DFT results

HSE06 run on monoclinic HfO2 in P21/c, In on Hf's site next to Ti on Hf's site finished: complex binding energy for In_Hf⁰ + Ti_Hf⁰ -> (In_Hf–Ti_Hf)⁰ (positive = bound) = 0.19 eV, complex binding energy for In_Hf⁻ + Ti_Hf⁰ -> (In_Hf–Ti_Hf)⁻ (positive = bound) = 0.17 eV, complex binding energy for In_Hf⁻ + Ti_Hf⁻ -> (In_Hf–Ti_Hf)²⁻ (positive = bound) = -0.15 eV, complex binding energy for In_Hf⁻ + Ti_Hf²⁻ -> (In_Hf–Ti_Hf)³⁻ (positive = bound) = -0.33 eV
r2SCAN+rVV10 run on SrBi₂Te₄ in No. 166, 300 K finished: median vg (heat carriers, highest-κ direction) = 0.98 km/s, median relaxation time of heat-carrying phonons along the highest-κ direction = 20 ps
HSE06 run on Cu₃As₂O₈ in No. 2, substitutional Bi on the As site, substituted fraction x = 1/4 (remark: not the ground state; doubtful) finished: calculated maximum gap around the Fermi energy = 2.604 eV
r2SCAN+rVV10 with HSE06 band edges run on fcc Ag (110) on a cubic IrP₃ (110) substrate, coincidence cell 2 (remark: this method failed a lab check: a barrier's change between two metals on one substrate) finished: electron barrier height = 1.07 eV, hole barrier height = -0.372 eV
r2SCAN+rVV10 run on CeAgIBr4 in C2/m finished: average QTAIM atomic volume of Ag = 22.3 Å³, average QTAIM atomic volume of Ce = 19.6 Å³, average QTAIM atomic volume of I = 47.1 Å³, average QTAIM atomic volume of Br = 38.4 Å³
r2SCAN+rVV10 run on C₆H₈O₃ in No. 14 finished: m*_DOS (electrons) = 6.5 m_e, effective density of states at the conduction band edge at 300 K = 4.1e+20 cm⁻³, CB1–CB2 separation = 0.00 eV, effective hole mass = 5.8 m_e, valence-band density-of-states effective mass = 6.7 m_e, effective DOS Nv (T = 300 K) = 4.3e+20 cm⁻³
r2SCAN run on Fe2Ni5Pd5 in C2/m finished: number of 3d electrons per iron atom in filled states = 6.5, iron 3d band centre (filled states only, Fermi level at zero) = -3.71 eV, number of 3d electrons per nickel atom in filled states = 8.8, nickel 3d band centre (filled states only, Fermi level at zero) = -1.98 eV, number of 4d electrons per palladium atom in filled states = 9.3, palladium 4d band centre (filled states only, Fermi level at zero) = -3.36 eV
r2SCAN+rVV10 run on C₁₀H₁₂Br₄Cl₂CuN₂O in No. 2 finished: number of 2p electrons per nitrogen atom in filled states = 3.2, barycentre of the filled part of the N 2p band referenced to the valence band edge Ev = -7.23 eV, number of 1s electrons per hydrogen atom in filled states = 0.6, barycentre of the filled part of the H 1s band referenced to the valence band edge Ev = -6.77 eV, number of 3d electrons per copper atom in filled states = 9.4, barycentre of the filled part of the Cu 3d band referenced to the valence band edge Ev = -1.88 eV
r2SCAN run on AgAlF₅ in No. 71 finished: atomic volume = 12.9 Å3/atom
r2SCAN run on BaAg₂ZnF₈ in No. 2 finished: CBM effective mass = 16.00 m_e
PET-OMAD-S (machine-learned potential) run on Ga₆AlP₃Sb₄ in No. 160 finished: lowest optical phonon frequency at Γ (imaginary shown as negative) = 27.90 cm-1, average lattice thermal conductivity at 300 K = 11.81 W/mK, 300 K lattice thermal conductivity (LTC) transverse to the c axis = 13.19 W/mK, κL along the c axis at 300 K = 9.032 W/mK, isotopically pure lattice thermal conductivity κ_pure at 300 K, averaged over x, y and z = 12.01 W/mK
PBEsol run on K₂TeBr₄I₂ in No. 87 finished: lowest optical phonon frequency at Γ (imaginary shown as negative) = 18.46 cm-1, average high-frequency dielectric constant = 4.694, orientationally averaged refractive index in the long-wavelength limit = 2.167, birefringence (ne − no) = 0.200
r2SCAN run on Ca3Pt2In3 in P-62m finished: atomic volume = 24.4 Å3/atom
r2SCAN run on MgZrSi₂O₇ in No. 5 finished: CBM effective mass = 1.50 m_e
PBEsol + SOC run on TaMoN in No. 129 finished: resistivity at 300 K with current parallel to a = 8.3 uOhm cm, resistivity parallel to c at 300 K = 52 uOhm cm
Meep, on r2SCAN run on HfZrTi₁₀ in No. 187 finished: wire-grid extinction ratio (ER) at λ = 365 nm = 32.1 dB, wire-grid transmission for the passed polarisation at 365 nm = 67 %
r2SCAN run on Ce₂MnO₂Te₂ in No. 12 finished: total magnetic moment per atom = 0.00 Bohr magnetons per atom
r2SCAN run on EuAg₂ in No. 74 finished: μ_0M_s = 1.14 T, degree of spin polarisation at the Fermi energy = 37 %
r2SCAN run on Cu2MgSiSe3S in Cm finished: shear modulus = 27.7 GPa, elastic modulus = 73.3 GPa, Poisson ratio = 0.32, ρ = 4.43 g/cm³, hydrostatic bulk modulus = 69.6 GPa, universal anisotropy index A^U = 0.78
r2SCAN+U run on ZnNiFeF₆ in No. 102 finished: single-crystal elastic constant C11 = 137 GPa, single-crystal elastic constant C12 = 108 GPa, single-crystal elastic constant C13 = 96.1 GPa, single-crystal elastic constant C33 = 200 GPa, single-crystal elastic constant C44 = 37.4 GPa, single-crystal elastic constant C66 = 89.7 GPa
r2SCAN+U run on Na₃Mn(BO₃)(PO₄) in No. 11 finished: hull distance = 11 meV atom⁻¹, ρ = 3.00 g/cm³
BLYP run on ordered Sr₀.₂₅Ca₀.₇₅Cu in No. 156 finished: electronic DOS in a window of about ±0.2 eV centered on the Fermi energy = 0.563 states/eV per atom
r2SCAN+U run on MgNiGe₂O₆ in No. 146 finished: shear modulus = 107 GPa, elastic modulus = 273 GPa
r2SCAN run on CaScNi4 in F-43m finished: shear modulus = 47.1 GPa, elastic modulus = 126 GPa, Poisson ratio = 0.34, ρ = 6.26 g/cm³, hydrostatic bulk modulus = 127 GPa, universal anisotropy index A^U = 0.30